Computed values

| Formula | Space group | System | Theory | Result |
|---|---|---|---|---|
| K2Zn5P4 | Cmcm, no. 63 | - | DFT-r2SCAN | electron density of states mass 0.38 m_e; effective density of conduction states at 300 K 5.8e+18 per cm³; distance to the next conduction band 0.23 eV; hole mass 0.54 m_e; hole density of states mass 1.4 m_e; effective density of valence states at 300 K 4.1e+19 per cm³ |
| Tb2SBr2 | R-3m, no. 166 | - | r2SCAN+D4 | exfoliation energy 10.7 meV/Å²; exfoliation energy without the dispersion term 2.53 meV/Å² |
| half-Heusler NbRuSb | - | Sb-site N | r2SCAN with HSE06 band edges | unpaired electrons (charge 0) 0.00; unpaired electrons (charge -1) 1 |
| CaAg2O4 | Pbcm, no. 57 | - | DFT-r2SCAN | distance to the next valence band 0.00 eV |
| ordered GeS0.2Te0.8 | R-3m, no. 166 | - | DFT-HSE06 | computed smallest direct gap 0.444 eV |
| Na2Ho2B2TeO10 | P21/c, no. 14 | at 600 K | DFT-r2SCAN | lattice thermal conductivity 1.9 W/(m K); isotopically pure lattice thermal conductivity 1.9 W/(m K); lattice thermal conductivity in 100 nm grains 1.6 W/(m K); lattice thermal diffusivity 0.62 mm²/s; isochoric heat capacity 3.07 MJ/(m³ K); heat capacity weighted anharmonic linewidth percent of frequency 5.4 |
| rhombohedral Pt3Te4(0001)/tetragonal Sn(101) | - | - | r2SCAN+rVV10 | work of separation 0.753 J/m²; shortest distance across 3.08 Å; contact potential 0.608 eV |
| Mn2Pd3Ag | P4/mmm, no. 123 | - | DFT-r2SCAN | mean Bader basin volume (Mn) 11.2 Å³; mean Bader basin volume (Pd) 17.5 Å³; mean Bader basin volume (Ag) 16.2 Å³ |